At the r²SCAN level, trigonal Li<sub>2</sub>Sc<sub>2</sub>Hf<sub>2</sub>N<sub>5</sub> in #164 shows a cell volume V of 139.6 Å³ and a number of atoms in the cell of 11.

According to r²SCAN+rVV10, orthorhombic Sc<sub>2</sub>Ge in #62 has a unit-cell volume of 238.9 Å³ and a number of formula units Z of 4.

At the r²SCAN level, hexagonal CoIr<sub>3</sub> in #194 shows a unit cell volume of 108.6 Å³ and a number of formula units Z of 2.

At the r²SCAN level, Y3MoN5 in Pnma shows a unit-cell volume (Z = 4) of 548.3 Å³ and a volume per atom of 15.23 Å³.

At the r²SCAN level, rhombohedral Cs<sub>2</sub>Ca<sub>3</sub>Br<sub>8</sub> in #166 shows a volume of the unit cell (hexagonal axes) of 1763 Å³, a number of atoms in the cell of 39 and a volume per atom of 45.21 Å³.

According to SevenNet-0 (machine-learned potential), monoclinic GeSi<sub>3</sub>O<sub>8</sub> in #12 has a cell volume of 202.2 Å³, a number of formula units Z of 2 and a volume per atom of 8.426 Å³.

According to r²SCAN, Ba4ZnSi3 in Pmm2 has a cell volume of 263.9 Å³, a number of atoms in the cell of 8 and a volume per atom of 32.99 Å³.

At the PET-OMAD-S (machine-learned potential) level, trigonal SnSi<sub>3</sub> in #156 shows a conventional cell volume of 93.00 Å³ and a number of formula units Z of 1.

According to PBEsol, orthorhombic Pt<sub>3</sub>Fe<sub>2</sub>Ni in #25 has a volume of the unit cell (6 atoms) of 79.57 Å³.

According to MACE-MPA-0 (machine-learned potential), monoclinic Cu<sub>4</sub>MnTe<sub>3</sub>Se in #8 has a cell volume V of 414.8 Å³ and a number of atoms in the cell of 18.

According to r²SCAN+rVV10, orthorhombic Dy<sub>4</sub>HgSe<sub>2</sub> in #63 has a unit cell volume (28 atoms) of 725.8 Å³.

According to r²SCAN, Ta4CoC2 in P63/mmc has a unit cell volume of 190.1 Å³, a number of atoms in the cell of 14 and a volume per atom of 13.58 Å³.

According to PET-OMat-S (machine-learned potential), orthorhombic Ba<sub>3</sub>BrCl<sub>5</sub> in #38 has a unit cell volume (18 atoms) of 578.6 Å³ and a volume per atom of 32.15 Å³.

At the PBEsol level, zinc-blende IrN shows a unit-cell volume (8 atoms) of 97.03 Å³.

At the vdW-DF3-opt2 level, B6P in R-3m shows a cell volume V (hexagonal axes) of 365.8 Å³, a number of atoms in the cell of 42 and a volume per atom of 8.710 Å³.

According to PET-MAD-S 1.6 (machine-learned potential), Sc4Sn2N in I4/mmm has a unit cell volume of 286.1 Å³ and a number of formula units Z of 2.